Computed values

| Formula | Symmetry | Functional | Result |
|---|---|---|---|
| AuTaTe5 | Cmcm, #63 | r²SCAN+rVV10 | N_5d(EF) of Au in states/(eV·Au atom) 0.11; N_5d(EF) of Ta in states/(eV·Ta atom) 0.18; N_5s(EF) of Te in states/(eV·Te atom) 0.009; N_5p(EF) of Te in states/(eV·Te atom) 0.32 |
| LaEuIr2B2N2 | P4mm | r2SCAN | N_2p(EF) of N in states/(eV·N atom) 0.11 |
| La5Co2Al2 | Pbam | r2SCAN | N_5d(EF) of La in states/(eV·La atom) 0.52; N_4f(EF) of La in states/(eV·La atom) 0.082; N_3d(EF) of Co in states/(eV·Co atom) 0.52; N_3p(EF) of Al in states/(eV·Al atom) 0.53 |
| Li2PuN2 | P-3m1, #164 | r2SCAN | N_6d(EF) of Pu in states/(eV·Pu atom) 0.041; N_5f(EF) of Pu in states/(eV·Pu atom) 0.61; N_2p(EF) of N in states/(eV·N atom) 0.040 |
| BaYAuSi3 | Fmmm, #69 | r2SCAN | N_5d(EF) of Ba in states/(eV·Ba atom) 0.55; N_4d(EF) of Y in states/(eV·Y atom) 1.06; N_5d(EF) of Au in states/(eV·Au atom) 0.075; N_3p(EF) of Si in states/(eV·Si atom) 0.16 |
| YAuSb | P3m1 | r²SCAN+rVV10 | N_4d(EF) of Y in states/(eV·Y atom) 0.81; N_5d(EF) of Au in states/(eV·Au atom) 0.086; N_5s(EF) of Sb in states/(eV·Sb atom) 0.011; N_5p(EF) of Sb in states/(eV·Sb atom) 0.24 |
| L12 Mn3Sb | Pm-3m | r2SCAN | N_3d(EF) of Mn in states/(eV·Mn atom) 0.79; N_5s(EF) of Sb in states/(eV·Sb atom) 0.018; N_5p(EF) of Sb in states/(eV·Sb atom) 0.14 |
| Ti3PtC | Cmcm, #63 | r2SCAN | N_3d(EF) of Ti in states/(eV·Ti atom) 0.59; N_5d(EF) of Pt in states/(eV·Pt atom) 0.25; N_2p(EF) of C in states/(eV·C atom) 0.048 |
| Cs2AgSnCl6 | I4/mmm, #139 | r²SCAN+rVV10 | N_4d(EF) of Ag in states/(eV·Ag atom) 0.095; N_5s(EF) of Sn in states/(eV·Sn atom) 0.45; N_5p(EF) of Sn in states/(eV·Sn atom) 0.020; N_3p(EF) of Cl in states/(eV·Cl atom) 0.11 |
| SbTeSe | C2/m, #12 | r²SCAN+rVV10 | N_5s(EF) of Sb in states/(eV·Sb atom) 0.007; N_5p(EF) of Sb in states/(eV·Sb atom) 0.005; N_5s(EF) of Te in states/(eV·Te atom) 0.00; N_5p(EF) of Te in states/(eV·Te atom) 0.022; N_4p(EF) of Se in states/(eV·Se atom) 0.023 |
| Ag6CdTe4 | I-42m, #121 | r²SCAN+rVV10 | N_4d(EF) of Ag in states/(eV·Ag atom) 0.002; N_4d(EF) of Cd in states/(eV·Cd atom) 0.00; N_5s(EF) of Te in states/(eV·Te atom) 0.00; N_5p(EF) of Te in states/(eV·Te atom) 0.015 |
| Ca2Au4Zn3In | P-4m2 | r2SCAN | N_3d(EF) of Ca in states/(eV·Ca atom) 0.49; N_5d(EF) of Au in states/(eV·Au atom) 0.069; N_3d(EF) of Zn in states/(eV·Zn atom) 0.006; N_5s(EF) of In in states/(eV·In atom) 0.063; N_5p(EF) of In in states/(eV·In atom) 0.70 |